compound  space group  system  method  remark  result  experiment
MgHgSn₂As₄  I4̄  V_Mg defect, in the growth that favours it most  r2SCAN+rVV10 with HSE06 band edges  further charges may be stable  defect formation energy at mid-gap 1.74 eV  -
Tl₃Ba₂PaS₆  C2/m  -  r2SCAN+rVV10 shifted to the HSE06 gap  -  zero-frequency electronic refractive index 2.43; optical permittivity ε_opt 5.92; 589 nm refractive index 2.59; optical birefringence (λ → ∞) 0.065; birefringence at 589 nm 0.092; Abbe's number 11  -
Mg5Au3  Cmmm  -  PET-MAD-S 1.6 (machine-learned potential)  -  Hill-averaged shear modulus GH 26.85 GPa; E_VRH 70.92 GPa; Poisson's ratio (Hill) 0.321; longitudinal sound speed in the polycrystalline material 3.556 km s⁻¹; polycrystalline shear wave velocity 1.826 km s⁻¹; θD^el 230.8 K  -
ScWN3  R3c  -  r2SCAN  -  theoretical density 7.78 g/cm^3; atomization energy per atom 6.38 eV/atom  -
SrAg₂Se₂  P3̄m1  -  WC  -  effective mass of electrons 0.07 m_0  -
MgGa₂GeN₄(001) surface  I4̄2m  terminated by half a layer of Ga, with 2 N beneath, from the bulk band edges  HSE06  -  surface electron affinity χ 1.92 eV  -
LaAuO₂  Immm  -  r2SCAN  -  energy above the hull (EAH) 76 meV atom⁻¹; atomization energy per atom 5.61 eV/atom; theoretical density 8.16 g/cm^3; energy of formation including the spin-orbit interaction -2.352 eV/atom  -
cubic perovskite BaMoO₃  Pm3̄m  -  LDA  -  V/N 12.6 Å³/atom  -
Ga₃AlPAs₃  P3m1  +1% biaxial strain in the (0001) plane  r2SCAN+D4  -  E_strained − E_unstrained 2.531 meV atom⁻¹; mean in-plane stress σ∥ (positive = tensile) 1.816 GPa  -
a-Sc₂O₃  -  F_O defect, mean over sites  r2SCAN  the same calculation in HSE06 failed its lab check; a learned potential made the glass  trap level Et − Ev (+/0) 3.91 eV; acceptor ionization energy (0/−) 4.09 eV; trap level Et − Ev (+/−) 4.00 eV  -
La₂PtSn  Amm2  -  r2SCAN  -  tin electric field gradient (Vzz) -8.29 ×10²¹ V/m²; Sn quadrupolar asymmetry parameter ηQ 0.97  -
BaCuF4  Cmc21  at 300 K  r2SCAN  -  third- to second-order force ratio F3/F2 in percent at classical thermal displacements 22; % of heat-carrying phonon scattering from 4ph processes 12; percentage of lattice thermal conductivity from wave-like tunnelling 31  -
La₂AgZn₃Ge₄  P4̄m2  -  r2SCAN  -  worst-axis ρ0λ 124 ×10⁻¹⁶ Ω m²  -
Lu2Rh3Ge  R-3m  -  MACE-MPA-0 (machine-learned potential)  -  C44 39.72 GPa; Poisson's ratio (Hill) 0.331; longitudinal sound speed in the polycrystalline material 4.372 km s⁻¹; polycrystalline shear wave velocity 2.196 km s⁻¹; θD^el 282.7 K  -
Ba7Ti2Ta4O21  R-3m  -  r2SCAN  -  Fröhlich α (electrons) 6.07; αh 4.97; polaronic binding energy of a hole 326 meV; mean polar LO phonon energy 62 meV  -
Pd2PtSb  P4/mmm  121Sb Mössbauer spectrum  r2SCAN  -  isomeric shift of Sb referred to InSb 0.74 mm/s; quadrupolar coupling constant at the Sb nucleus -0.74 mm/s; antimony electric field gradient (Vzz) 1.69 ×10²¹ V/m²; Sb quadrupolar asymmetry parameter ηQ 0.00  -
Ca₂Zn₃Al  Fmmm  -  r2SCAN  -  average Bader volume per Ca atom 14.5 Å^3; average Bader volume per Zn atom 25.8 Å^3; average Bader volume per Al atom 24.3 Å^3  -
FeGeAsO  P4/nmm  -  r2SCAN+rVV10  -  nearest-neighbour bond length d(Fe–O) 2.06 Å; nearest-neighbour bond length d(Ge–As) 2.54 Å  -
zinc-blende InP  F-43m  -  AMSET (on r2SCAN's bands)  -  μn in the cell 3061.5 cm2/V·s; μh in the photovoltaic cell 133.5 cm2/V·s  -
hexagonal lanthanum oxysulfide  -  -  r2SCAN  -  theoretical density 5.72 g/cm^3; decomposition energy ΔEd (compound minus competing phases) -121 meV atom⁻¹; atomization energy per atom 6.75 eV/atom  density 5730 kg/m³
Ga₂Se₅  C2/m  V_Se defect, site 4i at 0.41 0 0.12  r2SCAN+rVV10 with HSE06 band edges  By its imaginary polar vibration the perfect crystal would distort at 0 K, and these numbers are for the undistorted form  trap level Et − Ev (+/0) 0.65 eV; donor ionization energy (+/0) 1.21 eV; acceptor ionization energy (0/−) 0.94 eV; trap depth Ec − Et (0/−) 0.92 eV; trap level Et − Ev (−/2−) 1.40 eV; trap depth Ec − Et (−/2−) 0.46 eV  -
Sr₂GeF₈(010) surface  C2/m  terminated by 2 F, with Sr₂GeF₄ beneath  r2SCAN  -  outward relaxation of surface F atoms relative to the slab center -0.10 Å  -
Mn₆C₂N  P3̄1m  -  r2SCAN  -  worst-axis ρ0λ 16.3 ×10⁻¹⁶ Ω m²; current spin polarisation P 21 %  -
RbGeI₃ (rubidium germanium iodide)  Pnma  -  r2SCAN+rVV10  -  electron effective mass for density of states calculations 1.6 m_0; effective conduction band density of states (300 K) 5.2e+19 cm⁻³; ΔE to next CB 0.00 eV; effective mass of holes 0.94 m_0; hole density-of-states effective mass 1.5 m_0; 300 K effective density of valence-band states NV 4.4e+19 cm⁻³  -
CoTaTe₄  Pmn2₁  -  r2SCAN+rVV10  -  calculated E_gap 0.00 eV  -
CaAu₂In₂  P2₁/m  -  r2SCAN  -  volume-specific absorption cross-section σ_abs/V of a small sphere in H₂O (400–700 nm) 15 μm²/μm³; volume-specific absorption cross-section σ_abs/V of a small sphere in H₂O (700–1350 nm) 4.1 μm²/μm³  -
NiAs-type scandium monotelluride  -  -  PBEsol  -  electronic density of states near the Fermi level (within about 0.4 eV) 0.784 states/eV per atom  -
C₃H₃O₂N₄I  P1̄  -  r2SCAN+rVV10  -  carbon 2p occupation number per atom 2.6; barycentre of the filled part of the C 2p band referenced to the valence band edge Ev -5.19 eV; hydrogen 1s occupation number per atom 0.6; barycentre of the filled part of the H 1s band referenced to the valence band edge Ev -5.26 eV; oxygen 2p occupation number per atom 4.4; barycentre of the filled part of the O 2p band referenced to the valence band edge Ev -3.56 eV  -
Mo₄Mn₂Zn₃C₃  C2/c  -  r2SCAN  -  molybdenum 4d occupation number per atom 5.3; normalized first moment of the occupied Mo 4d projected density of states about EF -3.45 eV; manganese 3d occupation number per atom 5.6; normalized first moment of the occupied Mn 3d projected density of states about EF -2.85 eV; zinc 3d occupation number per atom 10; normalized first moment of the occupied Zn 3d projected density of states about EF -7.23 eV  -
PtNi₂(010) surface  Cmcm  11.0 Å film  r2SCAN  doubtful  spin polarisation in the vicinity of the Fermi level -76.87 %  -
CaNi₂Ga₂  -  (100) film, about 8 Å thick, with Sr for the outermost Ca  HSE06  -  calculated E_gap 0.00 eV  -
BaY₂NiO₅  Immm  -  r2SCAN+U  -  mh* along a 0.70 m_0; mh* (∥ c) 3.0 m_0; b-axis hole effective mass 8.5 m_0  -